Calculated properties

Calculations on amorphous Si60Al34Na6 oxide with r2SCAN with HSE06's shift (remark: a learned potential made the glass) yield a calculated Tauc gap of 6.575 eV and a refractive index at 633 nm of 1.498.
With r2SCAN with HSE06's shift, we obtain for a-Al0.77Si0.13Ca0.1O1.515 (remark: a learned potential made the glass) a calculated Tauc gap of 5.728 eV and a refractive index at 633 nm of 1.650.
Calculations on a-Sn0.46In0.39Ga0.15O1.73 with r2SCAN with HSE06's shift (remark: a learned potential made the glass) yield a calculated Tauc gap of 2.269 eV and a refractive index at 633 nm of 2.082.
With r2SCAN with HSE06's shift, we obtain for a-La2O3-PbO (33.3 mol% La2O3, balance PbO) (remark: a learned potential made the glass) a calculated Tauc gap of 2.56 eV and a refractive index at 633 nm of 2.291.
With r2SCAN with HSE06's shift, we obtain for a-Al2O3-GeO2-B2O3 (32.4 mol% Al2O3 and 11.5 mol% B2O3, balance GeO2) (remark: a learned potential made the glass) a calculated Tauc gap of 4.788 eV and a refractive index at 633 nm of 1.678.
Calculations on a-Al2O3-B2O3-GeO2 (27.6 mol% GeO2 and 14.7 mol% B2O3, balance Al2O3) with r2SCAN with HSE06's shift (remark: a learned potential made the glass) yield a calculated Tauc gap of 5.127 eV and a refractive index at 633 nm of 1.673.
Calculations on a-TiO2-ZrO2-Y2O3-Lu2O3 (33.7 mol% ZrO2, 12.7 mol% Y2O3 and 7.8 mol% Lu2O3, balance TiO2) with r2SCAN with HSE06's shift (remark: a learned potential made the glass) yield a calculated Tauc gap of 4.342 eV and a refractive index at 633 nm of 2.211.
Calculations on amorphous Si53Al47 oxynitride with 24% N with r2SCAN with HSE06's shift (remark: a learned potential made the glass) yield a calculated Tauc gap of 5.500 eV and a refractive index at 633 nm of 1.690.
With r2SCAN with HSE06's shift, we obtain for a-Si0.83Al0.17OxNy (N/(N+O) = 0.56) (remark: a learned potential made the glass) a calculated Tauc gap of 5.099 eV and a refractive index at 633 nm of 1.841.
Calculations on amorphous Hf79Y21 oxide with r2SCAN with HSE06's shift (remark: a learned potential made the glass) yield a calculated Tauc gap of 5.47 eV and a refractive index at 633 nm of 2.068.
With r2SCAN with HSE06's shift, we obtain for amorphous In91W9 oxide (remark: a learned potential made the glass) a calculated Tauc gap of 2.617 eV and a refractive index at 633 nm of 2.139.